Simulation summary

- CaNi2Pb (P4mm, No. 99), u: 7.5, j: 0.0, double counting: fixed, kelvin: 600: PBEsol+DMFT at 600 K with U = 7.5 eV, J = 0 eV and a fixed double counting share of the density of states projected onto magnetic ions at the poorer gap edge in dynamical mean-field theory (0 if there is no gap or a wide band sets it) 0.0 %
- YPtGe (Pnma, No. 62): r2SCAN meta-GGA width of the hyperbolic energy window 0.00 eV, C* value in CIELAB colour space 5, CIE L* 71, a* (CIE 1976 L*a*b*) -1, b* 5, minimum plasma energy over polarizations 3.62 eV
- alpha-quartz silica (P3121, No. 152), (0001) plane strained biaxially by -2.4%: DFT (PBEsol) a-axis length 4.840 Å, cell length c 5.478 Å, ρ 2.693 g/cm3, mean NN distance 1.620 Å, shortest Si–X distance (X in the first shell) 1.620 Å, distance from silicon to the furthest atom in its first coordination sphere 1.625 Å [experiment: unstrained SiO2 (quartz, P3121): a = 4.913, c = 5.405 Å (298 K); unstrained SiO2 (β-quartz (low-temperature, trigonal), P3121): density 2.65 g/cm³ (298 K)]
- nickel phosphorus trisulfide (NiPS3) (C2/m, No. 12), 2D slab, 2L: PBE+D3(BJ) (remark: not the ground state) density of states within about 0.2 eV of the Fermi energy 0.265 states/eV per atom, spin polarization near the Fermi level -2.71 %, largest on-site spin moment 1.202 μ_B